Task: estimate the r2SCAN result for HfY₂Ca₂CO₂N₂ in R3m.
Answer: unit cell volume (hexagonal axes) 419.4 Å³ and number of atoms in the cell 30

Task: estimate the HSE06 result for AlCdAuLi₃As₃ in C222₁.
Answer: conventional cell volume 673.9 Å³, number of formula units Z 4 and volume per atom 18.72 Å³

Task: estimate the r2SCAN result for the Pa-Al compound Pa₃Al in Pm3̄m.
Answer: unit cell volume 92.24 Å³ and number of formula units Z 1

Task: estimate the r2SCAN result for the nickel zirconium telluride NiZr₇Te₁₄ in P3.
Answer: cell volume V (Z = 1) 697.8 Å³

Q: What does r2SCAN give for Cu2ZnGeTe4 in I-4?
A: The cell volume is 434.9 Å³ and the number of formula units Z is 2.

Task: estimate the GFN1-xTB (tight binding) result for titanium dioxide-B.
Answer: conventional cell volume (24 atoms) 253.8 Å³ and volume per atom 10.57 Å³

Task: estimate the PBE result for the cesium titanium telluride Cs₄TiTe₄ in P4̄2₁c.
Answer: unit-cell volume (18 atoms) 939.8 Å³

Q: What does r2SCAN+U give for SnFeLaCaO₆ in P2₁?
A: The unit cell volume (20 atoms) is 249.0 Å³.

Q: What does SevenNet-l3i5 (machine-learned potential) give for cesium sulfide in P6₃/mmc?
A: The unit cell volume is 239.0 Å³ and the number of formula units Z is 2.

Q: What does r2SCAN+U give for the barium gadolinium cobalt oxide BaGd₂CoO₅ in Immm?
A: The unit cell volume (18 atoms) is 256.9 Å³ and the volume per atom is 14.27 Å³.

Q: What does PBEsol give for Sn₂GeSeS₂ in Cm?
A: The unit cell volume is 556.9 Å³, the number of atoms in the cell is 24 and the volume per atom is 23.20 Å³.

Task: estimate the r2SCAN result for the palladium platinum boride Pd₂PtB in C222₁.
Answer: volume of the conventional unit cell (16 atoms) 214.6 Å³

Task: estimate the PET-OMat-S (machine-learned potential) result for GaIn₄AsSb₄ in R3m.
Answer: volume of the unit cell (hexagonal axes) 1016 Å³, number of formula units Z 3 and volume per atom 33.87 Å³

Q: What does r2SCAN give for the barium rhodium silicide BaRh₂Si₂ in P2₁/c?
A: The conventional cell volume is 408.8 Å³, the number of atoms in the cell is 20 and the volume per atom is 20.44 Å³.

Q: What does EAM (force field) give for the Ta-Pt compound Ta₂Pt in I4/mcm?
A: The volume of the conventional unit cell (12 atoms) is 213.6 Å³.

Task: estimate the optB88-vdW result for the magnesium zirconium telluride MgZrTe₂ in P6₃/mmc.
Answer: unit cell volume (Z = 2) 207.7 Å³

Q: What does PET-OMat-S (machine-learned potential) give for Al5As4Sb in C2/m?
A: The unit-cell volume is 395.6 Å³, the number of atoms in the cell is 20 and the volume per atom is 19.78 Å³.

Task: estimate the r2SCANh result for Ca₂GeSiN₄ in Cm.
Answer: cell volume 199.7 Å³ and number of formula units Z 2

Q: What does r2SCAN+U+rVV10 give for V2O3F3 in Cm?
A: The unit cell volume is 184.3 Å³ and the number of atoms in the cell is 16.

Task: estimate the PBEsol result for Ag₂AlYSr₂Se₆ in Cm.
Answer: volume of the conventional unit cell (Z = 2) 570.0 Å³

Task: estimate the r2SCAN+rVV10 result for C₁₂H₁₀O₁₆Tb₂ in P1̄.
Answer: cell volume V (Z = 1) 394.4 Å³

Task: estimate the SG4 result for the La-Rh-Ni-Sn compound La₃Rh₂NiSn₃ in P6̄2m.
Answer: volume of the conventional unit cell (9 atoms) 196.4 Å³

Q: What does r2SCAN give for GaMgON in Pca2₁?
A: The unit cell volume (16 atoms) is 187.5 Å³.

Task: estimate the PBEsol result for the niobium tungsten tin silicide NbW₂SnSi₅ in Cm.
Answer: volume of the unit cell (18 atoms) 264.3 Å³

Q: What does LDA give for rock-salt TiN in Fm-3m?
A: The unit cell volume (Z = 4) is 72.61 Å³.

Task: estimate the PBE result for In₃NPAs in Cm.
Answer: unit cell volume 280.5 Å³ and number of formula units Z 2

Q: What does EAM (force field) give for TaW3Mo4 in Immm?
A: The conventional cell volume is 256.4 Å³, the number of formula units Z is 2 and the volume per atom is 16.03 Å³.

Task: estimate the HSE06+D3 result for chalcopyrite lithium aluminum telluride.
Answer: cell volume (16 atoms) 447.7 Å³

Q: What does vdW-DF-C09 give for NiHf2 in Fm-3m?
A: The unit-cell volume (Z = 4) is 230.2 Å³.

Task: estimate the r2SCAN result for the Fe-Co-Ni compound FeCoNi₂ in P3̄m1.
Answer: unit-cell volume (4 atoms) 43.55 Å³

Task: estimate the r2SCAN result for magnesium cyanamide in R3̄m.
Answer: unit cell volume (hexagonal axes) 129.6 Å³ and number of atoms in the cell 12

Task: estimate the SevenNet-l3i5 (machine-learned potential) result for the beryllium cadmium oxide BeCd₅O₆ in P3m1.
Answer: unit cell volume (Z = 1) 186.6 Å³ and volume per atom 15.55 Å³